Rh(001)–AlF3(11−20) interface by r2SCAN+rVV10 with HSE06 band edges => E_c − E_F at the interface 3.34 eV
LaRh2GeP (space group #129) by r2SCAN => volume-specific absorption cross-section σ_abs/V of a small sphere in H₂O (400–700 nm) 18 μm²/μm³, volume-specific absorption cross-section σ_abs/V of a small sphere in H₂O (700–1350 nm) 6.4 μm²/μm³
C2HCl5 (space group #62) by rVV10 => hole conductivity effective mass (directional harmonic mean) 3.122 mₑ
Au(100) (Fm-3m) contact to CsPbCl3(100) (Pm-3m) by r2SCAN+rVV10 with HSE06 band edges (remark: this method failed a lab check: a barrier's change between two metals on one substrate) => E_F − E_v at the interface 0.346 eV
Ca4LaO(BO3)3 (space group #8) by GW (G0W0 from r2SCAN) => calculated VBM–CBM gap 7.19 eV
SiON glass (40.2 at.% Si, 18.5 at.% O and 41.3 at.% N) by r2SCAN+rVV10 (remark: a learned potential made the glass) => harmonic vibrational heat capacity per unit mass at 500 K 0.958 J/(g K), harmonic vibrational heat capacity per unit mass at 600 K 1.03 J/(g K)
wadeite (K2ZrSi3O9), niobium substitutional on zirconium by DD-RSH-CAM => transition level ε(0/1+) measured from the VBM 5.40 eV, transition level ε(0/1+) measured down from the CBM 3.72 eV, transition level ε(1-/0) measured from the VBM 7.04 eV, transition level ε(1-/0) measured down from the CBM 2.08 eV, transition level ε(2-/1-) measured from the VBM 8.80 eV, transition level ε(2-/1-) measured down from the CBM 0.32 eV
CrNb3Se6 (space group #1) by r2SCAN => shear modulus of elasticity 43.7 GPa, E 106 GPa, negative ratio of transverse to axial strain 0.22, ρ_calc 6.35 g/cm³, K 62.0 GPa, universal elastic anisotropy index 0.21